[r2SCAN] Ca₂CoGe₅La₄ (P2₁/m): net magnetic moment = 0.00 μB per formula unit
[r2SCAN] F₆KMgMn (Imma): net magnetic moment = 0.00 μB per formula unit
[r2SCAN] B₂CaCo₂ (I4/mmm): net magnetic moment = 0.00 μB per formula unit
[r2SCAN] Be₃Cu₁₃Ge₂ (P-6m2): net magnetic moment = 0.00 μB per formula unit
[LDA] Au₃Ni₅ (I-4m2) (remark: another spin order may be lower): net magnetic moment = 2.15 μB per formula unit
[r2SCAN+rVV10] Br₆Na₂S (R-3): net magnetic moment = 0.00 μB per formula unit
[HSE06] Al₂InS₈Sr₂V (P-42m) (remark: another spin order may be lower): net magnetic moment = 2.00 μB per formula unit
[PBEsol] ErNbO₂ (R-3m) (remark: another spin order may be lower): net magnetic moment = 2.43 μB per formula unit
[HSE06] BaC₂NiO₆ (R-3m) (remark: not the ground state): net magnetic moment = 2.0 μB per formula unit
[LDA] Cu₂DySi₂ (I4/mmm) (remark: other calculations of this phase find no net moment): net magnetic moment = 4.73 μB per formula unit
[r2SCAN] VFe6Ge (R3m): net magnetic moment = 13.73 μB per formula unit
[r2SCAN+SOC] MnAl (Pm-3m) (remark: another spin order may be lower): net magnetic moment = 3.32 μB per formula unit